First-principles data

When monoclinic silica (space group C2/m, no. 12) is calculated with r2SCAN+rVV10, the volume of the unit cell (Z = 12) is 631.1 Å³.

When tetragonal Be2SeS (space group P-4m2, no. 115) is calculated with PBEsol+D3(BJ), the volume of the unit cell is 59.58 Å³ and the number of formula units Z is 1.

When triclinic AuSeO3 (space group P-1, no. 2) is calculated with HSE, the volume of the unit cell is 192.6 Å³ and the number of formula units Z is 2.

When Ca2Li2STeF2 (space group P4mm) is calculated with LDA, the volume of the unit cell (Z = 1) is 132.2 Å³.

When CdZnSe2 (space group P3m1) is calculated with BLYP, the volume of the unit cell is 110.5 Å³, the number of formula units Z is 1 and the volume per atom is 27.64 Å³.

When Sr3WP4 (space group Pnma) is calculated with r²SCAN, the volume of the unit cell is 835.8 Å³ and the number of formula units Z is 4.

When orthorhombic HgCd2SeTe2 (space group Imm2, no. 44) is calculated with Stillinger-Weber (force field), the volume of the unit cell (12 atoms) is 382.0 Å³.

When trigonal In3O5 (space group P3, no. 143) is calculated with r²SCAN, the volume of the unit cell (72 atoms) is 923.0 Å³.

When Cs2Ag12Te7 (space group P-3) is calculated with r2SCAN+rVV10, the volume of the unit cell is 548.1 Å³ and the number of atoms in the cell is 21.

We ran HSE on tetragonal BaZn2GeAl (space group I4mm, no. 107) and found that its volume of the unit cell (10 atoms) is 223.0 Å³ and its volume per atom is 22.30 Å³.

When monoclinic Cu2TlCs2Cl6 (space group C2/m, no. 12) is calculated with r2SCAN+rVV10, the volume of the unit cell is 690.4 Å³ and the number of atoms in the cell is 22.

We ran PET-OMat-S (machine-learned potential) on MoCrB2 (space group Amm2) and found that its volume of the unit cell is 75.45 Å³ and its number of atoms in the cell is 8.

When orthorhombic ordered In0.5Ga0.5Te (space group I222, no. 23) is calculated with PET-MAD-S 1.6 (machine-learned potential), the volume of the unit cell is 495.4 Å³, the number of atoms in the cell is 16 and the volume per atom is 30.96 Å³.

We ran rev-vdW-DF2 on hexagonal AlBe (space group P-6m2, no. 187) and found that its volume of the unit cell (Z = 1) is 25.64 Å³ and its volume per atom is 12.82 Å³.

We ran BEEF-vdW on Au4Ag2CdSn2 (space group Cm) and found that its volume of the unit cell is 381.4 Å³ and its number of formula units Z is 2.

When monoclinic HfInAgS4 (space group P2/m, no. 10) is calculated with r2SCAN+rVV10, the volume of the unit cell (7 atoms) is 153.5 Å³.